Q: What does r²SCAN give for Ti4Cu2In5 (space group P2/m, monoclinic)?
A: The energy above hull is 41 meV/atom, the cohesive energy is 3.70 eV/atom, the states at Fermi level is 0.41 per eV per atom, the unenhanced Sommerfeld coefficient is 10.7 mJ/(mol K²) and the density is 7.35 g/cm³.

Q: What does r2SCAN+rVV10 give for BaAu4Bi4 (space group P42/nmc, tetragonal)?
A: The energy above hull is 61 meV/atom, the cohesive energy is 3.33 eV/atom, the states at Fermi level is 0.46 per eV per atom, the unenhanced Sommerfeld coefficient is 9.81 mJ/(mol K²), the density is 11.67 g/cm³ and the formation energy with spin-orbit coupling is -0.215 eV/atom.